Simulation summary

| Formula | Space group | System | Theory | Remark | Result |
|---|---|---|---|---|---|
| L10 PtZn | - | - | RPA@PBEsol | doubtful: it includes the strain energy of another functional's geometry | formation energy -0.62 eV atom⁻¹ |
| Al$_{0.54}$Lu$_{0.46}$O$_x$N$_y$ glass (N/(N+O) = 0.19) | - | - | r2SCAN+rVV10 | a learned potential made the glass | density 6.377 g/cm³; modulus of elasticity in tension 138.063 GPa; mean number of nearest neighbours around a cation 5.031; average bond length 2.059 Å; energy of formation ΔE$_f$ -3.060 eV atom⁻¹ |
| Cr2Am(P2O7)2 | P-1 | - | r2SCAN+U | - | maximum sphere-projected spin moment 6.44 Bohr magnetons |
| Pd$_4$Sr$_2$Si$_3$ | Cmce | - | r²SCAN | - | Sr 4d partial density of states at the Fermi level per eV per Sr atom 0.39; Pd 4d partial density of states at the Fermi level per eV per Pd atom 0.28; Si 3p partial density of states at the Fermi level per eV per Si atom 0.54 |
| R-3m Sb(0001) on Im-3m W(110) | - | - | r2SCAN+rVV10 | - | W$_{sep}$ 1.78 J m⁻²; shortest interatomic distance across the interface 2.71 Å; work function of Sb minus that of W -0.589 eV |
| zinc blende ZnTe | - | diffusion of Zn-site In via Zn vacancies, singly negative | r²SCAN | - | E$_m$ (3D) 1.41 eV; highest TS energy among impurity hops 1.18 eV |
| Al$_3$Co$_2$Ti | P4/mmm | Pb atom occupying an Al lattice site (8-fold site), 1 in every 12 substituted | r2SCAN+SOC | - | D(E) averaged from about 0.4 eV below to about 0.4 eV above E$_F$ 0.618 states/eV per atom |
| SnAu$_2$Sb | P4/mmm | - | r²SCAN | - | DOS at E$_F$ with SOC 0.45 per eV per atom |
| GaMo4Te4Se4 | F-43m | - | HSE | - | calculated band gap 0.92 eV |
| SmO$_2$H | P2$_1$/m | - | r²SCAN | 4f levels left out | E above hull 0.0 meV per atom; density 6.36 g/cm³ |
| RuZnSr$_2$O$_5$ | Cmc2$_1$ | - | r²SCAN | - | hole eff. mass (a direction) 0.97 m0; c-axis hole effective mass 21 m0 |
| n = 2 Ruddlesden–Popper Hf$_2$Ba$_3$S$_7$ | - | - | r2SCAN+rVV10 | - | calculated band gap 1.02 eV |
| ZrPbAg$_2$Cl$_8$ | P$\bar{1}$ | - | r2SCAN+rVV10 | - | formation energy -1.45 eV atom⁻¹ |
| InCo$_2$Mn | Fm$\bar{3}$m | lattice parameters set to MnCo$_2$Al values | PET-OMat-S (machine-learned potential) | - | longitudinal sound speed in the polycrystalline material 6.949 km s⁻¹; v$_t$ (polycrystal) 3.293 km s⁻¹; θ$_D$ from the mean sound velocity 488.9 K |
| InGaAsBi | P3m1 | - | PET-OMAD-S (machine-learned potential) | - | lowest Γ-point phonon frequency excluding acoustic modes (imaginary reported as negative) 31.72 cm⁻¹ |
| Pd$_2$Mg$_2$TeSeO$_{12}$ | C2 | - | r²SCAN | - | volume 10.9 Å3/atom |
| HgIn2NpI6 | R3 | - | r2SCAN+U | - | minimum Np–I interatomic distance 3.00 Å; minimum In–I interatomic distance 3.44 Å; minimum Hg–In interatomic distance 3.50 Å |
| HfSeS/InSe heterobilayer | - | - | HSE06 with r2SCAN's spin-orbit shift | - | calculated band gap E$_g$ of InSe 2.388 eV; calculated band gap E$_g$ of HfSeS 1.411 eV |
| Pd$_5$CaSrGe$_2$ | P4/mmm | - | r²SCAN | metallic, and in good metals electrons carry most of the heat | B/G 3.36; longitudinal speed of sound 4.02 km s⁻¹; transverse acoustic velocity 1.85 km s⁻¹; average speed of sound 2.09 km s⁻¹; T$_{Debye}$ 234 K; κ$_L$,min 0.61 W/(m·K) |
| K2CaI4 | Pbam | - | HSE | - | calculated minimum direct energy gap 4.81 eV; bandgap calculated with spin–orbit coupling (SOC) 4.51 eV |
| CuSnO3 | Pmma | - | r2SCAN+D3(BJ) | doubtful: a reported test of magnetic order or of stability may not show what is said of it | maximum zone-centre vibrational frequency of the computational cell 646.2 cm⁻¹ |
| KLaS2 | R-3m | Tb on La's site, in the growth that favours it most | r2SCAN+rVV10 with HSE06 band edges | - | energy of defect formation with the Fermi level at the gap centre 0.14 eV |
| PdNiTi$_2$Ge$_2$ | Pm | - | r²SCAN | - | volume 16.0 Å3/atom |
| AlIn$_5$NP$_5$ | Cm | neutral In vacancy (site 1 of 5), 24-atom host supercell | r²SCAN | - | average outward relaxation of the first-neighbor shell around the defect 0.151 Å; largest displacement magnitude among host-lattice atoms 0.482 Å |